Calculated properties

crystal, symmetry, functional, net magnetic moment [μB/atom]
NaSrBr₃, "R-3, #148", r2SCAN+rVV10, 0.00